Simulation summary

monoclinic CaMgGe2O6 [No. 15] by r²SCAN -> bandgap pressure coefficient αP 36.7 meV/GPa, calculated band gap volume deformation potential -3.78 eV, calculated slope of the minimum direct gap vs. ln(V/V0) -3.65 eV, bulk modulus −V(∂P/∂V) 103 GPa
V5O4(BO3)2 [P21212] by r2SCAN+U -> bandgap pressure coefficient αP -2.8 meV/GPa, calculated band gap volume deformation potential 0.42 eV, calculated slope of the minimum direct gap vs. ln(V/V0) 0.35 eV, slope of ln(magnetic moment) vs. ln(volume) 0.22, bulk modulus −V(∂P/∂V) 148 GPa
orthorhombic ZnAlON [No. 29] by r²SCAN -> bandgap pressure coefficient αP 27.9 meV/GPa, calculated band gap volume deformation potential -4.94 eV, calculated slope of the minimum direct gap vs. ln(V/V0) -4.94 eV, bulk modulus −V(∂P/∂V) 177 GPa
orthorhombic TlHgAsS3 [No. 64] by r2SCAN+rVV10 -> bandgap pressure coefficient αP -133 meV/GPa, calculated band gap volume deformation potential 3.78 eV, calculated slope of the minimum direct gap vs. ln(V/V0) 0.94 eV, bulk modulus −V(∂P/∂V) 28.3 GPa
orthorhombic Y4Mo4O11 [No. 55] by r2SCAN+U -> bandgap pressure coefficient αP -6.2 meV/GPa, calculated band gap volume deformation potential 0.85 eV, calculated slope of the minimum direct gap vs. ln(V/V0) 1.09 eV, slope of ln(magnetic moment) vs. ln(volume) 1.50, bulk modulus −V(∂P/∂V) 136 GPa
hexagonal Ca3Sn2S7 [No. 173] by r2SCAN+rVV10 -> bandgap pressure coefficient αP 28.7 meV/GPa, calculated band gap volume deformation potential -1.30 eV, calculated slope of the minimum direct gap vs. ln(V/V0) -1.39 eV, bulk modulus −V(∂P/∂V) 45.4 GPa
monoclinic GaSbCl6 [No. 14] by r2SCAN+rVV10 -> bandgap pressure coefficient αP -129 meV/GPa, calculated band gap volume deformation potential 1.22 eV, calculated slope of the minimum direct gap vs. ln(V/V0) 1.27 eV, bulk modulus −V(∂P/∂V) 9.4 GPa
orthorhombic cadmium titanium oxide [No. 62] by r²SCAN -> bandgap pressure coefficient αP 11.5 meV/GPa, calculated band gap volume deformation potential -2.43 eV, calculated slope of the minimum direct gap vs. ln(V/V0) -2.43 eV, bulk modulus −V(∂P/∂V) 211 GPa [observed: bulk modulus 212 GPa (perovskite, adiabatic aggregate value)]